Simulation summary

With r²SCAN+rVV10, we obtain for monoclinic C₅H₆N₂OS in P2₁/c an elastic constant (C46) of 2.9 GPa.

Calculations on Rb3LaEr2Te6 in C2/m with r²SCAN+rVV10 yield an electron density of states mass of 1.4 m_e, an effective density of conduction states at 300 K of 4.1e+19 per cm³, a distance to the next conduction band of 0.16 eV, a hole mass of 0.61 m_e, a hole density of states mass of 1.1 m_e and an effective density of valence states at 300 K of 3e+19 per cm³.

With r²SCAN+rVV10, we obtain for rhombohedral Ba₂GaIr in R3m a states at the Fermi level per eV per atom of its element (Ba 5d) of 0.90, a states at the Fermi level per eV per atom of its element (Ir 5d) of 0.60, a states at the Fermi level per eV per atom of its element (Ga 4s) of 0.078 and a states at the Fermi level per eV per atom of its element (Ga 4p) of 0.64.

Calculations on the (0001) surface of MgPdO3 in R-3 with r²SCAN+rVV10 yield a surface energy of 1.18 J/m2.

Calculations on monoclinic As₃P₂SbSc₆ in Cm with DFT-PBEsol yield a volume of 20.0 Å³/atom.

With DFT-r2SCAN, we obtain for CdSbS2Br in C2/m an energy above hull of 0.0 meV/atom, a cohesive energy of 2.81 eV/atom, a density of 4.97 g/cm³ and a formation energy with spin-orbit coupling of -0.634 eV/atom.

Calculations on Sc6GeTe5 in C2/m with DFT-r2SCAN yield a unscreened plasma energy of free electrons of 2.98 eV, a least unscreened plasma energy over polarisations of 2.79 eV, a lowest plasmon of 16.69 eV, a sunlight absorbed by an opaque piece of 62 %, a daylight through a 10 nm film of 48 % and a width of hyperbolic range of 0.00 eV.

Calculations on an orthorhombic Al₄CO₄(010) slab in Cmc2₁ with DFT-r2SCAN yield a surface energy of 1.46 J/m2.